RaWF6 [R-3m, rhombohedral] by r²SCAN+SOC (remark: doubtful: it relaxed to a cell whose proportions differ from the given one's by over 8%) -> volume of the conventional unit cell (hexagonal axes, Z = 3) 379.5 Å³
Cd2SnGeAs4 [Aem2] by r2SCAN -> cell volume V 866.3 Å³, number of formula units Z 4
cubic lanthanum sesquioxide by LAK -> unit cell volume 1512 Å³, number of atoms in the cell 80, volume per atom 18.90 Å³
Ba2NiN2 [I4/mmm] by r2SCAN -> unit cell volume 214.2 Å³, number of atoms in the cell 10
PdNiGeSi [Pmn2_1, orthorhombic] by PBE -> unit cell volume 115.7 Å³, number of atoms in the cell 8
Pt2Al [Pnma, orthorhombic] by r2SCAN -> cell volume V (Z = 4) 174.8 Å³
platinum diphosphide (PtP2) [R-3m, rhombohedral] by HSE06+D3 -> conventional cell volume (hexagonal axes) 149.0 Å³, number of formula units Z 3
UCo3 [Pm-3m, cubic] by r2SCAN -> conventional cell volume 52.32 Å³, number of atoms in the cell 4
Sr2SnZrO6 [P4/mmm, tetragonal] by r2SCAN -> unit cell volume 138.4 Å³, number of formula units Z 1
Cu2AuAl [P4/mmm, tetragonal] by PET-OMAD-S (machine-learned potential) -> volume of the unit cell 53.95 Å³, number of formula units Z 1
Zn5FeScO8 [R3m, rhombohedral] by r²SCAN+U -> unit cell volume (hexagonal axes, 45 atoms) 525.6 Å³, volume per atom 11.68 Å³
Ga5N2AsSb2 [R3m] by HSE06 -> cell volume V (hexagonal axes) 604.4 Å³, number of formula units Z 3
Hf4Pt3NiGe4 [R3m, rhombohedral] by SCAN -> volume of the unit cell (hexagonal axes) 650.2 Å³, number of formula units Z 3
HfTiTe4 [P2/m] by optB88-vdW -> unit cell volume 180.5 Å³, number of atoms in the cell 6, volume per atom 30.08 Å³
Ba2TiNbS6 [P-6m2, hexagonal] by r²SCAN+rVV10 -> cell volume V (20 atoms) 461.0 Å³, volume per atom 23.05 Å³
Al2B4As3PSb2 [Cm, monoclinic] by PBEsol -> volume of the conventional unit cell 424.3 Å³, number of atoms in the cell 24